DFT results

* HfNF in R$\bar{3}$m: PBEsol volume of the unit cell (hexagonal axes, 18 atoms) 205.5 Å³